{"compound": "perovskite RbUO3", "method": "DFT-LDA", "remark": "other calculations of this phase find no net moment", "magnetic moment [μB/formula unit]": 1.0}
{"compound": "Yb2VO4", "space_group": "P4_2/ncm", "method": "r2SCAN+U", "total spin moment [μB per formula unit]": 1.00}
{"compound": "Sr2Mn2GeO7", "space_group": "P-42_1m", "method": "r²SCAN", "remark": "another spin order may be lower", "magnetic moment [μB per formula unit]": 8.00}
{"compound": "AuCrF3", "space_group": "Pmmn", "method": "r2SCAN+U", "magnetic moment [μB/formula unit]": 0.00}
{"compound": "Mo(NH3)4O(OH)·2H2O", "space_group": "Cm", "method": "r2SCAN+rVV10", "magnetic moment per formula unit [μB]": 0.00}
{"compound": "MnNi7", "space_group": "Fm-3m", "method": "r2SCAN+rVV10", "net moment per formula unit [μB]": 8.41}
{"compound": "K2SrSnTe4", "space_group": "I-42m", "method": "r2SCAN+rVV10", "net moment [μB/formula unit]": 0.00}
{"compound": "L12 Ni3Pd", "space_group": "Pm-3m", "method": "GGA-PBEsol", "magnetic moment [μB per formula unit]": 2.40}
{"compound": "CaFe2O4", "space_group": "C2/c", "method": "r2SCAN+U", "magnetic moment [μB per formula unit]": 0.00}
{"compound": "La2MnFe3As4", "space_group": "P-4m2", "method": "r²SCAN", "remark": "not the ground state", "magnetic moment [μB per formula unit]": 9.78}
{"compound": "PbSb2O6-type manganese antimonate", "method": "r2SCAN+rVV10", "magnetic moment per formula unit [μB]": 0.00}
{"compound": "Li2MgMn3O8", "space_group": "R-3m", "method": "HSE03", "remark": "other calculations of this phase find no net moment", "magnetic moment per formula unit [μB]": 9.00}
{"compound": "K2CaSiO4", "space_group": "I-4", "method": "r²SCAN", "M_tot [μB per formula unit]": 0.00}
{"compound": "NaPaO3", "space_group": "Pnma", "method": "r²SCAN", "total spin moment [μB per formula unit]": 0.00}
{"compound": "RbMoCl6", "space_group": "Cm", "method": "r2SCAN+U", "remark": "the magnetic order is undecided", "total spin moment per formula unit [μB]": 0.00}
{"compound": "CeAu2Mg", "space_group": "Fm-3m", "method": "TASK", "remark": "another spin order may be lower", "net moment per formula unit [μB]": 1.05}